| crystal | space group | method | result |
|---|---|---|---|
| tetragonal CaYCuZn intermetallic | P4mm | r2SCAN meta-GGA | energy above hull 46 meV/atom; cohesive energy 3.11 eV/atom; states at Fermi level 0.58 per eV per atom; unenhanced Sommerfeld coefficient 5.48 mJ/(mol K²); density 4.76 g/cm³ |
| orthorhombic uranium rhodium germanide URhGe2 | Immm | r2SCAN meta-GGA | energy above hull 0.0 meV/atom; cohesive energy 5.31 eV/atom; states at Fermi level 0.65 per eV per atom; unenhanced Sommerfeld coefficient 6.12 mJ/(mol K²); density 10.52 g/cm³; formation energy with spin-orbit coupling -0.641 eV/atom |
| orthorhombic Sc5ZrRu6 intermetallic | Immm | r2SCAN meta-GGA | energy above hull 0.0 meV/atom; cohesive energy 5.91 eV/atom; states at Fermi level 0.59 per eV per atom; unenhanced Sommerfeld coefficient 16.7 mJ/(mol K²); density 7.77 g/cm³ |
| tetragonal ordered Hf0.5Zr0.5PdAuIn | P-4m2 | r2SCAN meta-GGA | energy above hull 68 meV/atom; cohesive energy 4.61 eV/atom; states at Fermi level 0.40 per eV per atom; unenhanced Sommerfeld coefficient 3.72 mJ/(mol K²); density 12.45 g/cm³; formation energy with spin-orbit coupling -0.630 eV/atom |
| Mg3RhIn | C2/m | r2SCAN meta-GGA | energy above hull 89 meV/atom; cohesive energy 2.88 eV/atom; states at Fermi level 0.41 per eV per atom; unenhanced Sommerfeld coefficient 4.90 mJ/(mol K²); density 4.76 g/cm³ |
| monoclinic La6YIn2 intermetallic | C2/m | r2SCAN meta-GGA | energy above hull 64 meV/atom; cohesive energy 3.90 eV/atom; states at Fermi level 0.90 per eV per atom; unenhanced Sommerfeld coefficient 18.99 mJ/(mol K²); density 6.43 g/cm³ |
| monoclinic Cu2AuGa2 intermetallic | C2/m | r2SCAN meta-GGA | energy above hull 98 meV/atom; cohesive energy 3.44 eV/atom; states at Fermi level 0.29 per eV per atom; unenhanced Sommerfeld coefficient 3.40 mJ/(mol K²); density 10.21 g/cm³; formation energy with spin-orbit coupling -0.068 eV/atom |
| MgCu4P3 | P4/mmm | r2SCAN meta-GGA | energy above hull 77 meV/atom; cohesive energy 3.63 eV/atom; states at Fermi level 0.20 per eV per atom; unenhanced Sommerfeld coefficient 3.84 mJ/(mol K²); density 5.47 g/cm³ |
| V6Ga2P | P-62m | r2SCAN meta-GGA | energy above hull 15 meV/atom; cohesive energy 4.60 eV/atom; states at Fermi level 0.57 per eV per atom; unenhanced Sommerfeld coefficient 12.15 mJ/(mol K²); density 6.36 g/cm³ |
| monoclinic zirconium vanadium selenide Zr2VSe4 | C2/m | r2SCAN meta-GGA | energy above hull 13 meV/atom; cohesive energy 5.16 eV/atom; states at Fermi level 0.38 per eV per atom; unenhanced Sommerfeld coefficient 6.23 mJ/(mol K²); density 6.00 g/cm³ |
| tetragonal BaIrAl6 intermetallic | P4/mmm | r2SCAN meta-GGA | energy above hull 78 meV/atom; cohesive energy 4.30 eV/atom; states at Fermi level 0.36 per eV per atom; unenhanced Sommerfeld coefficient 6.80 mJ/(mol K²); density 4.97 g/cm³; formation energy with spin-orbit coupling -0.457 eV/atom |
| Rh2CuZn3 | Cmmm | r2SCAN meta-GGA | energy above hull 0.0 meV/atom; cohesive energy 3.60 eV/atom; states at Fermi level 0.17 per eV per atom; unenhanced Sommerfeld coefficient 2.34 mJ/(mol K²); density 9.86 g/cm³ |
| Zr7Ir2Te2 | Imm2 | r2SCAN meta-GGA | energy above hull 35 meV/atom; cohesive energy 6.12 eV/atom; states at Fermi level 0.88 per eV per atom; unenhanced Sommerfeld coefficient 22.9 mJ/(mol K²); density 8.69 g/cm³; formation energy with spin-orbit coupling -0.786 eV/atom |
| tetragonal lanthanum yttrium selenide LaYSe2 | P4/mmm | r2SCAN+rVV10 | energy above hull 50 meV/atom; cohesive energy 5.61 eV/atom; states at Fermi level 0.58 per eV per atom; unenhanced Sommerfeld coefficient 5.44 mJ/(mol K²); density 6.16 g/cm³ |
| Ba6Y3Cu6Co3O22 | P2/m | r2SCAN+U | energy above hull 27 meV/atom; states at Fermi level 0.10 per eV per atom; unenhanced Sommerfeld coefficient 9.2 mJ/(mol K²); density 6.36 g/cm³ |
| Ti4Ru7Ge6 | Im-3m | r2SCAN meta-GGA | energy above hull 162 meV/atom; cohesive energy 5.57 eV/atom; states at Fermi level 0.10 per eV per atom; unenhanced Sommerfeld coefficient 4.1 mJ/(mol K²); density 8.80 g/cm³ |